Computed values

Crystal  Space group  Method  Remark  Result
MoCo7  P-6m2  DFT-HSE06  doubtful  unit cell volume (Z = 1) 98.86 Å³; volume per atom 12.36 Å³
tetragonal perovskite sodium tantalate  -  MACE-MPA-0+D3(BJ) (machine-learned potential)  -  unit cell volume (10 atoms) 120.3 Å³
Sc2PBi  P63/mmc  PET-OMat-S (machine-learned potential)  -  unit cell volume 180.4 Å³; number of atoms in the cell 8
AgAl  R-3m  LAK  -  unit cell volume (hexagonal axes, 6 atoms) 104.4 Å³
TcZn2O4  C222_1  DFT-r2SCAN  -  unit cell volume (Z = 8) 612.6 Å³
ferroelectric LiNbO3  R3c  MS2  -  unit cell volume (hexagonal axes, 30 atoms) 321.2 Å³
KIF2  P6_3/mmc  DFT-PBEsol  -  unit cell volume (8 atoms) 205.5 Å³
Ta2VMn3Sn2  Amm2  DFT-PBEsol  -  unit cell volume (16 atoms) 247.8 Å³
PdSi3As4  I-42m  r²SCAN+rVV10  -  unit cell volume (16 atoms) 337.4 Å³; volume per atom 21.09 Å³
Au4Ta3Ti6C6  R-3m  DFT-r2SCAN  -  unit cell volume (hexagonal axes) 755.8 Å³; number of atoms in the cell 57
HfNa2I6  R-3  r²SCAN+rVV10  -  unit cell volume (hexagonal axes) 1011 Å³; number of formula units Z 3
scheelite-type lutetium orthovanadate  -  MACE-MPA-0 (machine-learned potential)  -  unit cell volume (Z = 4) 280.6 Å³